DFT results

Q: What does r2SCAN+rVV10 give for cubic Cu (110) deposited on rhombohedral Ge4As2Te7 (0001)?
A: The closest atomic contact across the interface is 2.56 angstrom and the interface dipole potential step ΔV is 0.18 eV.

Q: What does CHGNet 0.3.0 (machine-learned potential) give for YNiB2 in Amm2 (remark: without LO-TO splitting)?
A: The top zone-centre optical mode is 884 cm⁻¹.

Q: What does MACE-MPA-0 (machine-learned potential) give for dhcp Pd?
A: The lowest ω_opt(Γ) (< 0 if imaginary) is 55.94 cm⁻¹.

Q: What does DFT (r2SCAN) give for Y2Cu2O5 in Pnma?
A: The G-modulus is 52.5 GPa, the Young's modulus is 137 GPa, the Poisson ratio (ν) is 0.31, the density ρ is 5.17 g/cm³, the K is 114 GPa and the universal anisotropy is 0.34.